Computed values

r²SCAN predicts that orthorhombic Al₅AsO₁₀ (Pmn2₁) has a density of 3.32 g/cm³, an energy above competing phases of 30 meV/atom and a cohesive energy of 5.93 eV/atom.
r²SCAN predicts that hexagonal Al₉LaNi (P6₃/mmc) has an interband ε2 (3 eV) of 18 and an interband ε2 (5 eV) of 5.3.
r²SCAN predicts that rhombohedral Cu₃(PO₄)₂ (copper(II) orthophosphate) (R3) has an elastic constant (C15) of 2.3 GPa.
r²SCAN, from the optical spectrum gives monoclinic HfLa₄N₅ (C2/m) a plasma energy of the free electrons of 3.48 eV.
r²SCAN+rVV10 gives triclinic C₂₈H₁₂F₄N₄O₂S₂ (P1̄) a shear modulus of 7.2 GPa, a Young's modulus of 18.5 GPa, a Poisson ratio of 0.28, a density of 1.71 g/cm³, a hydrostatic bulk modulus of 13.6 GPa and a universal anisotropy index of 2.8.
GGA-PBEsol gives Zr2CuHg (P4/mmm) a bulk modulus of 119 GPa.
r²SCAN+rVV10 with HSE06 band edges gives the H interstitial in monoclinic Mg₂SeTe (Cm) (at the chemical potential limit most favorable to the defect) a formation energy with Fermi level at valence band top (charge +1) of 0.68 eV and a formation energy with Fermi level at valence band top (charge -1) of 3.21 eV.
r²SCAN predicts that monoclinic La₅NO₂S₄ (C2/m) has an electron Frohlich coupling of 2.53, an electron polaron binding of 115 meV and a mean longitudinal polar phonon of 44 meV.
HSE06+D3 predicts that MAX-phase GaNTi₂ has a formation energy of -1.39 eV per atom.
r²SCAN+rVV10 gives amorphous Si oxynitride with 11% N (remark: a learned potential made the glass; the cells have voids) a density of 2.33 g/cm³.
GGA-PBEsol predicts that orthorhombic CuNbNi₆ (Cmmm) (ε_biax = -3% in the (001) plane, all other strains zero) has a lowest optical phonon at the zone centre (negative if imaginary) of 114.0 cm⁻¹.
HSE gives orthorhombic Ag₂AlSbSe₄ (Ama2) a theoretical smallest direct gap of 0.823 eV.
the study of adsorption in HSE06 (starting from r²SCAN's structures) gives the (1 0 2) surface of tetragonal CuGaTe₄Zn₂ (I4̄2m) (remark: at this coverage) an adsorption energy of H by HSE06 of 0.69 eV.
r²SCAN gives pyrochlore yttrium ruthenate a mean linear thermal expansion at 300 K of 7.6 ppm/K, a mean linear thermal expansion from 300 to 1000 K of 8.9 ppm/K, a fully quasi harmonic thermal expansion at 300 K of 7.9 ppm/K, a mean Gruneisen parameter at 300 K of 1.71, a thermal pressure at 300 K of 4.6 MPa/K and a zero point swelling of 0.67 % of volume.
r²SCAN predicts that trigonal O₈PuRb₃V₂ (P3̄m1) has an energy above hull of 7 meV/atom, a cohesive energy of 5.39 eV/atom, a density of 4.82 g/cm³ and a formation energy with spin-orbit coupling of -2.703 eV/atom.
r²SCAN predicts that orthorhombic Fe₂MgY (Pmma) has a largest atomic moment of 2.62 μB, a magnetisation of 0.00 T, a size of the spin polarisation at Fermi level of 0.00 % and a lead of parallel spins over the best other order of -5 meV per magnetic atom.
HSE gives monoclinic CaCrLaO₆V (Pc) a sizes of the largest moments within atomic spheres (Cr) of 2.37 μB and a sizes of the largest moments within atomic spheres (V) of 0.78 μB.
HSE gives the Ge vacancy in orthorhombic Cu₂GeSe₄Sr (Ama2) (remark: further charges may be stable) a transition level above valence band (+2/-1) of 0.59 eV, a transition level below conduction band (+2/-1) of 1.11 eV, a transition level above valence band (-1/-2) of 1.05 eV, a transition level below conduction band (-1/-2) of 0.65 eV, a transition level above valence band (-2/-3) of 1.61 eV and a transition level below conduction band (-2/-3) of 0.09 eV.
r²SCAN+rVV10 shifted to the HSE06 gap predicts that monoclinic Na₃Sc₂Te₆Ti (C2/m) has a theoretical onset above band gap of 0.07 eV, an onset of direct absorption at 10 per μm of 2.02 eV, a direct absorption at 589 nm of 12 per μm and an efficiency of an ideal solar cell 0.5 μm thick by direct absorption of 29.6 %.
r²SCAN+rVV10 predicts that a-Si₀.₆₈Ca₀.₂₆B₀.₀₆O₀.₇₇N₀.₆₃ (remark: a learned potential made the glass) has a harmonic heat capacity (500 K) of 0.932 J/(g K) and a harmonic heat capacity (600 K) of 0.990 J/(g K).
r²SCAN predicts that tetragonal Te₄Zr₅ (I4/m) has a compliances at 0 K (S11 + S12) of 7.86 1/TPa, a compliances at 0 K (S13) of -3.10 1/TPa and a compliances at 0 K (S33) of 10.7 1/TPa.
r²SCAN+rVV10 predicts that monoclinic Se₆Sn₂Tl₃Y (C2/m) has a field gradient Vzz (Y) of 1.57 ×10²¹ V/m², a field gradient's asymmetry (Y) of 0.69, a field gradient Vzz (Sn) of 0.20 ×10²¹ V/m² and a field gradient's asymmetry (Sn) of 0.24.
r²SCAN+rVV10 predicts that monoclinic C₈H₁₆Au₂N₈Ni (C2/m) has an energy above hull of 154 meV/atom, a cohesive energy of 4.37 eV/atom, a density of 3.16 g/cm³ and a formation energy with spin-orbit coupling of -0.080 eV/atom.
r²SCAN+rVV10 predicts that the Ni (001)–AlF₃ (112̄0) interface (remark: this method failed a lab check: a work of adhesion's change between two substrates) has a work of separation of 0.50 J/m², a work of adhesion (at most twice the metal's surface energy) of 0.50 J/m² and a contact angle of 146 degrees.